[DFT-r2SCAN] Sc5As2P2 (Cmce): energy above the hull (EAH) = 62 meV atom⁻¹, cohesive energy of the solid = 5.07 eV/atom, electronic density of states at the Fermi level N(EF) = 0.72 per eV per atom, band value of the electronic specific heat coefficient = 15.21 mJ/(mol K²), ρ = 4.27 g/cm³
[DFT-r2SCAN] Tb3WO6(BO3) (P6_3): isochoric heat capacity CV at T = 50 K = 46 J/(mol K), isochoric heat capacity CV at T = 100 K = 112 J/(mol K), isochoric heat capacity CV at T = 200 K = 202 J/(mol K), isochoric heat capacity CV at T = 298 K = 252 J/(mol K), isochoric heat capacity CV at T = 600 K = 314 J/(mol K), isochoric heat capacity CV at T = 1000 K = 335 J/(mol K)
[DFT-r2SCAN] PdCu6Ge2 (Immm): energy above the hull (EAH) = 109 meV atom⁻¹, cohesive energy of the solid = 3.90 eV/atom, electronic density of states at the Fermi level N(EF) = 0.23 per eV per atom, band value of the electronic specific heat coefficient = 4.95 mJ/(mol K²), ρ = 8.83 g/cm³
[DFT-r2SCAN] Cu2HgSiTe2S2 (C2): isochoric heat capacity CV at T = 50 K = 75.2 J/(mol K), isochoric heat capacity CV at T = 100 K = 128.0 J/(mol K), isochoric heat capacity CV at T = 200 K = 170.4 J/(mol K), isochoric heat capacity CV at T = 298 K = 184.8 J/(mol K), isochoric heat capacity CV at T = 600 K = 195.2 J/(mol K), isochoric heat capacity CV at T = 1000 K = 198.4 J/(mol K)